Q: What does r²SCAN, of the electrons alone, at long wavelengths give for GeTe4Zr (Cmc2_1)?
A: The refractive index is 3.670 and the birefringence is 0.785.

Task: estimate the hybrid DFT (HSE06) result for SrAg2Sn2Te4 (R-3m).
Answer: computed band gap 1.2 eV